When Rb<sub>2</sub>KGaAs<sub>2</sub> [Ibam, No. 72] is calculated with r²SCAN+rVV10, the CBM effective mass is 0.16 m_e.

We ran r²SCAN+rVV10 on FrNpSe2 [P63/mmc] and found that its CBM effective mass is 0.54 m_e.

When Sc<sub>3</sub>Cu<sub>3</sub>Bi<sub>4</sub> [I-43d, No. 220] is calculated with r²SCAN, the CBM effective mass is 0.49 m_e.

We ran vdW-DF-cx on Mg<sub>2</sub>AgAlTe<sub>4</sub> [I-42m, No. 121] (biaxial ε<sub>∥</sub> = -1.5%, (100) plane) and found that its CBM effective mass is 0.15 m_e.

When BaGaNbO<sub>5</sub> [C2/c, No. 15] is calculated with vdW-DF-cx, the CBM effective mass is 0.94 m_e.

We ran r²SCAN on BaScPuO6 [P-31c] and found that its CBM effective mass is 24.00 m_e.

We ran HSE06+D3 on chrysene (C<sub>18</sub>H<sub>12</sub>) (1 GPa) and found that its CBM effective mass is 1.09 m_e.

When KZnUN<sub>3</sub> [P2<sub>1</sub>/m, No. 11] is calculated with r²SCAN, the CBM effective mass is 7.90 m_e.

We ran r²SCAN on CaPbTe<sub>2</sub> [P4/mmm, No. 123] and found that its CBM effective mass is 0.15 m_e.

When MgThBr<sub>6</sub> [C2/m, No. 12] is calculated with r²SCAN+D3(BJ) (remark: doubtful), the CBM effective mass is 1.92 m_e.

We ran r²SCAN+U on RaMnF6 [R-3m] and found that its CBM effective mass is 3.60 m_e.

When Cu<sub>2</sub>FeBr<sub>4</sub> [I-42m, No. 121] is calculated with r²SCAN+U+rVV10, the CBM effective mass is 29.00 m_e.